First-principles data

Within r²SCAN, tetragonal Ba$_{2}$Au$_{3}$Ga$_{4}$Al [P$\bar{4}$m2, tetragonal] is found to have a real part of the dielectric function at 633 nm of -7.0 and an imaginary part of the dielectric function at 633 nm of 23.